When Cs2Fe2HfO3(PO4)2 [R32] is calculated with DFT-HSE06, the largest atomic moment is 3.67 μB, the magnetisation is 0.00 T and the lead of parallel spins over the best other order is -314 meV per magnetic atom.
We ran r²SCAN+rVV10 on hexagonal La-Y-Bi compound La3Y2Bi3 [No. 193] and found that its states at the Fermi level per eV per atom of its element (La 5d) is 0.91, its states at the Fermi level per eV per atom of its element (La 4f) is 0.075, its states at the Fermi level per eV per atom of its element (Y 4d) is 1.05, its states at the Fermi level per eV per atom of its element (Bi 6s) is 0.006 and its states at the Fermi level per eV per atom of its element (Bi 6p) is 0.073.
We ran MACE-MPA-0 (machine-learned potential) on tetragonal Ir-Cu-Al compound Ir3CuAl4(110) [No. 123] (t_film = 8.4 Å) and found that its surface energy is 1.62 J/m2.
When hexagonal SrPdO3 (strontium palladium oxide) [No. 194] is calculated with DFT-HSE06, the volume is 13.5 Å³/atom.
We ran DFT-r2SCAN on trigonal Hf-Pd-Zn compound Hf2Pd3Zn(0001) [No. 164] and found that its work function is 4.57 eV.
We ran DFT-r2SCAN on tetragonal Sr-Ga-Al compound SrGa3Al4 [No. 123] and found that its unscreened plasma energy of free electrons is 4.69 eV, its least unscreened plasma energy over polarisations is 2.17 eV, its lowest plasmon is 13.67 eV, its plasmonic quality −ε1/ε2 at 633 nm is 0.11, its sunlight absorbed by an opaque piece is 36 % and its daylight through a 10 nm film is 15 %.
When tetragonal Cr-Pt-Cu compound CrPt6Cu [No. 123] is calculated with DFT-r2SCAN (remark: metallic, and in good metals electrons carry most of the heat), the bulk over shear modulus is 2.78, the longitudinal sound speed is 4.41 km/s, the transverse sound speed is 2.17 km/s, the mean sound speed is 2.44 km/s, the Debye temperature is 297 K and the minimum lattice thermal conductivity is 0.82 W/(m K).
When orthorhombic Rh2GeP [No. 26] is calculated with DFT-r2SCAN, the reflectance (450 nm) is 48 %, the reflectance (550 nm) is 50 %, the reflectance (633 nm) is 47 % and the reflectance (650 nm) is 47 %.
When orthorhombic AuF4 (gold fluoride) [No. 43] is calculated with DFT-r2SCAN, the polar well depth upper bound is 22.1 meV/atom and the non-polar reference's energy above the crystal is 22.1 meV/atom.
When rhombohedral Ru-Rh-Pd compound Ru2Rh4Pd [No. 166] is calculated with DFT-r2SCAN, the formation energy is 0.02 eV/atom.
We ran r²SCAN+U on monoclinic TlNpBr5 (thallium neptunium bromide) [No. 15] and found that its field gradient Vzz (Tl) is -3.64 ×10²¹ V/m² and its field gradient's asymmetry (Tl) is 0.42.
We ran r²SCAN+rVV10 on monoclinic Li3PrPm2Te6 (lithium praseodymium promethium telluride) [No. 12] and found that its mean Bader basin volume (Li) is 4.4 Å³, its mean Bader basin volume (Pr) is 21.8 Å³, its mean Bader basin volume (Pm) is 20.4 Å³ and its mean Bader basin volume (Te) is 47.4 Å³.
We ran DFT-r2SCAN on Ti3TaRh2 [P4/mmm] and found that its width of hyperbolic range is 0.00 eV and its mean interband ε2 from 800 to 2500 nm is 49.
When orthorhombic RbKAg2Br4 (rubidium potassium silver bromide) [No. 23] is calculated with r²SCAN+rVV10, the energy above hull is 48 meV/atom, the cohesive energy is 2.92 eV/atom and the density is 4.35 g/cm³.
When monoclinic SnSi10N14 [No. 11] is calculated with DFT-r2SCAN, the net magnetic moment is 0.00 μB/atom.
When orthorhombic BaPdO2 (barium palladium oxide) [No. 63] is calculated with r²SCAN with spin–orbit coupling, the valence spin splitting is 0.00 meV, the valence spin splitting coefficient α is 0.00 eV Å, the conduction spin splitting is 0.00 meV and the conduction spin splitting coefficient α is 0.00 eV Å.
When rhombohedral NaZr2V3O12 (sodium zirconium vanadium oxide) [No. 167] is calculated with r²SCAN shifted to the HSE06 gap, the onset of direct absorption at 1 per μm is 4.69 eV, the theoretical onset above band gap is 0.27 eV, the onset of direct absorption at 10 per μm is 4.96 eV, the direct absorption at 589 nm is 0.00 per μm and the efficiency of an ideal solar cell 0.5 μm thick by direct absorption is 0.0 %.
We ran r²SCAN with HSE06 band edges on H in an interstitial position (H_i) in tetragonal MgHgSi2P4 [No. 82] (in the growth environment that most promotes this defect) and found that its formation energy with Fermi level at valence band top (charge +1) is 0.23 eV, its formation energy with Fermi level at valence band top (charge 0) is 2.38 eV and its formation energy with Fermi level at valence band top (charge -1) is 3.32 eV.
When O on the Bi site (O_Bi) in anti-K2NiF4-type Ca4Bi2O (in the growth environment that most promotes this defect) is calculated with r²SCAN+rVV10 with HSE06 band edges, the formation energy with Fermi level at valence band top (charge +1) is 1.34 eV, the formation energy with Fermi level at valence band top (charge 0) is 2.40 eV and the formation energy with Fermi level at valence band top (charge -1) is 3.56 eV.
When mobile electrons in cubic Ir3Ge7 (iridium germanide) [No. 229] is calculated with HSE06 with spin–orbit coupling, the highest power factor over relaxation time (300 K) is 2.7 ×10¹⁰ W/(m K² s), the highest power factor over relaxation time (600 K) is 8.1 ×10¹⁰ W/(m K² s) and the highest power factor over relaxation time (900 K) is 12 ×10¹⁰ W/(m K² s).
We ran r²SCAN+rVV10 on CaAl2Se4 [Cccm] (at 600 K) and found that its median free path (heat carriers) is 7.1 nm, its median speed (heat carriers) is 2.3 km/s and its median lifetime (heat carriers) is 3.0 ps.
We ran DFT-HSE06 on an Al vacancy (V_Al) in melt-quenched amorphous Al-N (50 at.% N, balance Al) (remark: this method failed its lab check in oxides; a learned potential made the glass) and found that its standard deviation over sites of the transition level above valence band (-1/-2) is 0.80 eV, its standard deviation over sites of the transition level above valence band (-2/-3) is 0.36 eV and its standard deviation over sites of the transition level above valence band (-1/-3) is 0.49 eV.
When orthorhombic La-Pd-Cu compound La3Pd2Cu3 [No. 63] is calculated with r²SCAN+rVV10, the formation energy is -0.45 eV/atom.
We ran r²SCAN+rVV10 on melt-quenched amorphous Se0.55As0.29Te0.16 (remark: a learned potential made the glass) and found that its density is 4.660 g/cm³, its Young's modulus is 14.794 GPa, its mean coordination is 2.320, its mean bond length is 2.480 Å and its formation energy is 0.014 eV/atom.
We ran DFT-r2SCAN on tetragonal HfCo2Si2 (hafnium cobalt silicide) [No. 139] and found that its mean on site force constant (Hf) is 127 N/m, its mean on site force constant (Co) is 258 N/m and its mean on site force constant (Si) is 261 N/m.
When tetragonal Au-In compound Au8In [No. 139] is calculated with DFT-r2SCAN, the states at Fermi level with spin-orbit coupling is 0.30 per eV per atom.
We ran DFT-r2SCAN on B2 PdBe(100) [No. 221] (terminated by a half-occupied layer of Be over Pd) and found that its tensile surface stress averaged over directions is 2.6 N/m.
We ran DFT-r2SCAN on trigonal PbGeTeO6 [No. 149] and found that its volume is 13.7 Å³/atom.
When orthorhombic Sc2S2BrCl [No. 25] is calculated with r²SCAN+rVV10, the nearest neighbours (Sc–Cl) is 2.51 Å, the nearest neighbours (Sc–S) is 2.56 Å and the nearest neighbours (Sc–Br) is 2.64 Å.
We ran r²SCAN+U on Sr3V5O12 [Ia-3d] and found that its formation energy is -2.81 eV/atom.
We ran DFT-HSE06 on Ca6GaAu7 [R3] (close pair) (remark: doubtful: it includes the strain energy of another functional's geometry) and found that its interaction energy of the pair (negative for attraction) is -0.395 eV.
We ran G₀W₀@r²SCAN on orthorhombic Sc4HfN5 (scandium hafnium nitride) [No. 71] and found that its lifetime of electrons at 2 eV by G0W0 is 5.6 fs, its inelastic mean free path of electrons at 2 eV by G0W0 is 4.5 nm, its inelastic mean free path of electrons at 5 eV by G0W0 is 0.8 nm, its lifetime of holes at 2 eV by G0W0 is 24.5 fs and its inelastic mean free path of holes at 2 eV by G0W0 is 9.9 nm.